Crystal, Symmetry, Functional, Result
Bi2O2(SO4), "C2/c, No. 15", r²SCAN, Cv (T = 50 K) 46.8 J/(mol K); Cv (T = 100 K) 89.1 J/(mol K); Cv (T = 200 K) 137.7 J/(mol K); Cv (T = 298 K) 164.7 J/(mol K); Cv (T = 600 K) 201.6 J/(mol K); Cv (T = 1000 K) 215.1 J/(mol K)
Ca2YAg, "P4mm, No. 99", r²SCAN, distance to the convex hull 56 meV per atom; E_coh 2.91 eV per atom; DOS at the Fermi level 0.60 per eV per atom; unrenormalized Sommerfeld coefficient γ0 5.60 mJ/(mol K²); density 3.54 g/cm³
KLi3PbO4, "P-1, No. 2", "r²SCAN, quasi-harmonic to first order, at constant pressure, with the electrons' part, if any", r2SCAN-calculated heat capacity Cp at 300 K 181.8 J/(mol K)
Sr2In3, "Cmce, No. 64", r²SCAN, distance to the convex hull 83 meV per atom; E_coh 2.67 eV per atom; DOS at the Fermi level 0.50 per eV per atom; unrenormalized Sommerfeld coefficient γ0 5.90 mJ/(mol K²); density 5.30 g/cm³